DFT results

Calculations on trigonal SnWS2TeSe (P3m1) with rVV10 yield a cell volume V (6 atoms) of 141.6 Å³.